DFT results

According to PBEsol+D3(BJ), AlGa2P4Sb (P-4m2) has a unit cell volume (Z = 1) of 176.0 Å³.